cubic perovskite NdCoO3 [Pm-3m] was studied in TPSS (remark: doubtful; another spin order may be lower), where its total spin moment equals 2.11 μB/formula unit.

Within vdW-DF-cx, stannite-type copper cobalt tin selenide (remark: other calculations of this phase find no net moment) is found to have a total spin moment of 2.74 μB/formula unit.

Within DFT (PBE), tetragonal Ba$_4$Y$_3$Pb$_4$ [P$\bar{4}$2m] is found to have a total spin moment of 0.90 μB/formula unit.

hexagonal PbTa$_2$S$_3$ [P$\bar{6}$m2] was studied in r²SCAN+rVV10, where its total spin moment equals 0.00 μB/formula unit.

trigonal Cu$_9$CoSb$_2$ [P$\bar{3}$m1] was studied in TM (remark: another spin order may be lower), where its total spin moment equals 1.47 μB/formula unit.

tetragonal BaBi$_3$O$_4$SeCl [P4/nmm] was studied in DFT (r2SCAN), where its total spin moment equals 0.00 μB/formula unit.

monoclinic Ba$_2$PbYCu$_3$O$_7$ [Cm] was studied in DFT (r2SCAN), where its total spin moment equals 0.00 μB/formula unit.

hexagonal Cd$_2$Ga$_3$P$_3$Se$_2$ [P6$_3$/mmc] was studied in r²SCAN+rVV10, where its total spin moment equals 0.00 μB/formula unit.

Within DFT (r2SCAN), tetragonal Fe$_4$CoPdNi$_2$ [I4/mmm] (remark: another spin order may be lower) is found to have a total spin moment of 14.77 μB/formula unit.

monoclinic Cs$_2$Ni$_2$W$_3$O$_{12}$ [C2/c] was studied in r²SCAN+U, where its total spin moment equals 0.00 μB/formula unit.

Fe3Co3Pt4 [P3m1] was studied in DFT (r2SCAN) (remark: another spin order may be lower), where its total spin moment equals 15.42 μB/formula unit.

Within HSE06+D3, tetragonal CsTlO$_2$ [I$\bar{4}$2d] is found to have a total spin moment of 0.00 μB/formula unit.

hexagonal Zr$_2$TiMnAl$_3$ [P6mm] was studied in DFT (PBEsol) (remark: another spin order may be lower), where its total spin moment equals 1.38 μB/formula unit.

Within DFT (r2SCAN), hexagonal MgNb$_4$S$_8$ [P6$_3$/mmc] is found to have a total spin moment of 0.06 μB/formula unit.

trigonal BaMg$_2$Sb$_2$ [P$\bar{3}$m1] was studied in r²SCAN+rVV10, where its total spin moment equals 0.00 μB/formula unit.

Within WC, hexagonal vanadium(II) selenide [P6$_3$/mmc] (remark: not the ground state) is found to have a total spin moment of 2.1 μB/formula unit.